First-principles data

AgIn₂PSe₂ [No. 119], phosphorus vacancy; r2SCAN+rVV10 with HSE06 band edges (remark: further charges may be stable); trap level Et − Ev (1-/1+): 0.75 eV; trap depth Ec − Et (1-/1+): 0.10 eV